{"compound": "USi3", "space_group": "Pm-3m", "method": "MS2", "m_spin(U) [μB]": 0.00}